First-principles data

BiO2 [Pmc21] by r²SCAN (remark: signs depend on the cell's orientation) → piezoelectric stress coefficient (e15) -0.12 C/m², piezoelectric stress coefficient (e24) 0.17 C/m², piezoelectric stress coefficient (e31) -0.29 C/m², piezoelectric stress coefficient (e32) 0.17 C/m², piezoelectric stress coefficient (e33) -0.29 C/m²
TiSn₁₅H₆₄ [No. 1] by DD-r2SCANH with spin-orbit coupling → excess of the least direct gap over the band gap by DD-r2SCANH 0.03 eV